First-principles data

Compound  Space group  Theory  Nearest neighbours (Mg–Al) [Å]  Nearest neighbours (Al–Al) [Å]  Nearest neighbours (Ba–Al) [Å]  Nearest neighbours (Ba–Mg) [Å]
Ba3Mg2Al7  R-3m  r²SCAN  2.91  2.96  3.46  3.48